DFT results

When lead hafnium oxide (Ima2) is calculated with DFT-PBEsol, the unit cell volume is 298.3 Å³ and the number of atoms in the cell is 20.
We ran ADP (force field) on α-Zr (P63/mmc) and found that its unit cell volume is 46.30 Å³, its number of atoms in the cell is 2 and its volume per atom is 23.15 Å³.
We ran HSE06+D3 on C18H10Cl2As2 (P21/c) and found that its unit cell volume (64 atoms) is 818.3 Å³ and its volume per atom is 12.79 Å³.
We ran r2SCAN+U on La2CoRhO6 (P21/c) and found that its unit cell volume (20 atoms) is 248.4 Å³.
We ran DFT-r2SCAN on AgCdSb2O7 (P-4m2) and found that its unit cell volume (Z = 4) is 543.8 Å³ and its volume per atom is 12.36 Å³.
We ran DFT-r2SCAN on Ti4AlGeC2 (P-6m2) and found that its unit cell volume is 108.6 Å³, its number of formula units Z is 1 and its volume per atom is 13.57 Å³.
We ran DFT-r2SCAN on NiPd7 (Fm-3m) and found that its unit cell volume (32 atoms) is 465.0 Å³.
When LiNbO3-type magnesium titanium trioxide is calculated with PET-OMat-S (machine-learned potential), the unit cell volume (hexagonal axes, Z = 6) is 315.7 Å³ and the volume per atom is 10.52 Å³.
We ran DFT-PBEsol on Ni8SbP2 (C2/m) and found that its unit cell volume (Z = 2) is 256.8 Å³ and its volume per atom is 11.67 Å³.
When FeCo2 (P-3m1) is calculated with EAM (force field), the unit cell volume is 33.71 Å³ and the number of formula units Z is 1.
We ran DFT-r2SCAN on CuMnRhSe4 (Imma) and found that its unit cell volume (Z = 4) is 554.1 Å³.
When YCuAs2 (P4/nmm) is calculated with PET-OMat-S (machine-learned potential), the unit cell volume is 151.1 Å³ and the number of atoms in the cell is 8.
We ran r2SCAN+rVV10 on BaBe2O3 (P6_3/mmc) and found that its unit cell volume is 157.3 Å³ and its number of formula units Z is 2.
We ran MACE-MPA-0 (machine-learned potential) on NiSnN2 (I-42d) and found that its unit cell volume (16 atoms) is 202.9 Å³.
We ran r2SCAN+rVV10 on CrFe4Co (F-43m) and found that its unit cell volume (24 atoms) is 296.7 Å³.
When InSn (Pmmm) is calculated with DFT-r2SCAN, the unit cell volume is 54.34 Å³, the number of formula units Z is 1 and the volume per atom is 27.17 Å³.